At the TASK level, Pb3 Se3 Sn1 Te1 (space group Amm2, No. 38) (ε_biax = -3% in the (001) plane, all other strains zero) shows a median photon energy hν for optical transitions of 3.049 eV.